Simulation summary

Within r2SCAN meta-GGA, Sn<sub>3</sub>Au in #121 is found to have an electronic density of states N(E<sub>F</sub>) with SO coupling of 0.41 per eV per atom.

Within r2SCAN meta-GGA, Li<sub>4</sub>Rb<sub>3</sub>KTe<sub>4</sub> in #2 is found to have a V/N of 32.0 Å^3/atom.